Calculated properties

Mg2InVN4 [Pmn2_1, No. 31], valence-band holes by r2SCAN with spin–orbit coupling → 600 K Seebeck coefficient when doped to 1e+18 carriers per cubic centimeter 750 uV/K, 600 K Seebeck coefficient when doped to 1e+19 carriers per cubic centimeter 552 uV/K, 600 K Seebeck coefficient when doped to 1e+20 carriers per cubic centimeter 355 uV/K, 600 K Seebeck coefficient when doped to 1e+21 carriers per cubic centimeter 166 uV/K
orthorhombic Li2NiO2, valence-band holes by r2SCAN+U with spin–orbit coupling → 600 K Seebeck coefficient when doped to 1e+18 carriers per cubic centimeter 831 uV/K, 600 K Seebeck coefficient when doped to 1e+19 carriers per cubic centimeter 632 uV/K, 600 K Seebeck coefficient when doped to 1e+20 carriers per cubic centimeter 435 uV/K, 600 K Seebeck coefficient when doped to 1e+21 carriers per cubic centimeter 245 uV/K
Rb2PtCl6 (rubidium hexachloroplatinate(IV)) [Fm-3m, No. 225], n-type carriers by r2SCAN with spin–orbit coupling → 600 K Seebeck coefficient when doped to 1e+18 carriers per cubic centimeter -638 uV/K, 600 K Seebeck coefficient when doped to 1e+19 carriers per cubic centimeter -440 uV/K, 600 K Seebeck coefficient when doped to 1e+20 carriers per cubic centimeter -247 uV/K, 600 K Seebeck coefficient when doped to 1e+21 carriers per cubic centimeter -85 uV/K
Ca4P6N12S [I-43m, No. 217], n-type carriers by HSE06 with spin–orbit coupling → 600 K Seebeck coefficient when doped to 1e+18 carriers per cubic centimeter -513 uV/K, 600 K Seebeck coefficient when doped to 1e+19 carriers per cubic centimeter -318 uV/K, 600 K Seebeck coefficient when doped to 1e+20 carriers per cubic centimeter -149 uV/K, 600 K Seebeck coefficient when doped to 1e+21 carriers per cubic centimeter -43 uV/K